ScCu2Ga3 intermetallic [#71] / DFT-r2SCAN / imaginary part of the dielectric constant due to interband transitions at 0.5 eV: 64 / imaginary part of the dielectric constant due to interband transitions at 0.75 eV: 45 / imaginary part of the dielectric constant due to interband transitions at 1 eV: 38 / imaginary part of the dielectric constant due to interband transitions at 1.25 eV: 40 / imaginary part of the dielectric constant due to interband transitions at 1.5 eV: 39 / imaginary part of the dielectric constant due to interband transitions at 2 eV: 28
yttrium nickel phosphide YNi3P2 [#12] / DFT-r2SCAN / imaginary part of the dielectric constant due to interband transitions at 3 eV: 10 / imaginary part of the dielectric constant due to interband transitions at 5 eV: 7.8
tin telluride Sn3Te [#123] / r2SCAN+rVV10 / imaginary part of the dielectric constant due to interband transitions at 0.5 eV: 71 / imaginary part of the dielectric constant due to interband transitions at 0.75 eV: 48 / imaginary part of the dielectric constant due to interband transitions at 1 eV: 39 / imaginary part of the dielectric constant due to interband transitions at 1.25 eV: 40 / imaginary part of the dielectric constant due to interband transitions at 1.5 eV: 51 / imaginary part of the dielectric constant due to interband transitions at 2 eV: 35
YFeNi4 intermetallic [#65] / DFT-r2SCAN / imaginary part of the dielectric constant due to interband transitions at 3 eV: 13 / imaginary part of the dielectric constant due to interband transitions at 5 eV: 6.0
Sr5Pd3 intermetallic [#140] / DFT-r2SCAN / imaginary part of the dielectric constant due to interband transitions at 3 eV: 5.7 / imaginary part of the dielectric constant due to interband transitions at 5 eV: 2.7
BaIn2Ga intermetallic [#38] / DFT-r2SCAN / imaginary part of the dielectric constant due to interband transitions at 3 eV: 12 / imaginary part of the dielectric constant due to interband transitions at 5 eV: 3.7
Hf12In3Bi intermetallic [#123] / DFT-r2SCAN / imaginary part of the dielectric constant due to interband transitions at 3 eV: 14 / imaginary part of the dielectric constant due to interband transitions at 5 eV: 8.4
Y4C2Te [#166] / r2SCAN+rVV10 / imaginary part of the dielectric constant due to interband transitions at 3 eV: 7.1 / imaginary part of the dielectric constant due to interband transitions at 5 eV: 7.1